Computed values

At the DFT-LDA level, Cu2LaSi3 (P6/mmm) shows a volume of the conventional unit cell (Z = 1) of 93.33 Å³.

According to PBEsol+D3(BJ), Na5PS (P4/mmm) has a unit cell volume of 142.6 Å³ and a number of formula units Z of 1.

At the r2SCAN+D4 level, SbTeCl (P3m1) shows a volume of the unit cell (Z = 1) of 94.50 Å³.

At the r²SCAN level, CrNaK2As2 (C2/m) shows a cell volume of 704.4 Å³, a number of formula units Z of 4 and a volume per atom of 29.35 Å³.

According to r2SCAN+rVV10, MgSiO5Te (Pbcn) has a conventional cell volume of 932.5 Å³ and a number of atoms in the cell of 64.

At the PET-OMat-S (machine-learned potential) level, Pt4MoZrSi6 (Pm) shows a volume of the conventional unit cell of 188.2 Å³ and a number of formula units Z of 1.

According to GGA-PBEsol, Cd3S2Se (P2/m) has a unit-cell volume of 247.8 Å³, a number of formula units Z of 2 and a volume per atom of 20.65 Å³.

According to GGA-PBE, BaSrNb2O6 (P4/mmm) has a unit cell volume of 136.9 Å³ and a number of atoms in the cell of 10.

According to r²SCAN, CuSrBaO2Se (I4/mmm) has a unit-cell volume of 456.5 Å³ and a number of atoms in the cell of 24.

According to PET-MAD-S 1.6 (machine-learned potential), CuAuO2 (R-3m) has a unit cell volume (hexagonal axes, Z = 3) of 171.0 Å³ and a volume per atom of 14.25 Å³.

At the PET-OMat-S (machine-learned potential) level, AgYLaNa (P4mm) shows a conventional cell volume (4 atoms) of 121.6 Å³.

At the vdW-DF-C09 level, Ag4NaBr5 (I4/mmm) shows a unit cell volume (20 atoms) of 464.3 Å³.

According to GGA-PBEsol, NbN (Fm-3m) has a unit-cell volume (Z = 4) of 83.55 Å³ and a volume per atom of 10.44 Å³.

At the r²SCAN level, TiRu2O6 (P21/c) shows a conventional cell volume of 189.5 Å³ and a number of formula units Z of 2.

According to vdW-DF2, ScZrBi (I4/mmm) has a volume of the unit cell of 315.0 Å³ and a number of atoms in the cell of 12.

According to r2SCAN+rVV10, Sn2CaF6 (P3) has a conventional cell volume (Z = 1) of 152.7 Å³ and a volume per atom of 16.97 Å³.

At the PET-OMat-S (machine-learned potential) level, Ni2PdPt (R3m) shows a volume of the conventional unit cell (hexagonal axes, 12 atoms) of 160.4 Å³.

At the r2SCAN+rVV10 level, Co2Mo4Nb5Ti (I4mm) shows a unit cell volume of 374.5 Å³ and a number of formula units Z of 2.

According to SevenNet-l3i5 (machine-learned potential), AgLa3SiS7 (P6_3) has a unit cell volume of 556.0 Å³ and a number of atoms in the cell of 24.

According to r²SCAN, Ga7P2As2Sb3 (R3m) has a unit cell volume (hexagonal axes) of 1032 Å³, a number of formula units Z of 3 and a volume per atom of 24.56 Å³.

According to vdW-DF2, M'-yttrium tantalate has a unit cell volume of 158.2 Å³, a number of formula units Z of 2 and a volume per atom of 13.18 Å³.

According to HSE, B3Se2S (C2/m) has a unit cell volume of 438.7 Å³ and a number of formula units Z of 4.

At the r²SCAN level, Pb4La3 (Immm) shows a cell volume V of 479.0 Å³ and a number of atoms in the cell of 14.

According to GGA-PBEsol, GaTaO4 (C2/m) has a unit cell volume of 299.0 Å³ and a number of atoms in the cell of 24.